Simulation summary

Formula, Space group, Method, G-modulus [GPa], Modulus of elasticity [GPa]
TiGe, "Pnma, #62", DFT-r2SCAN, 78, 197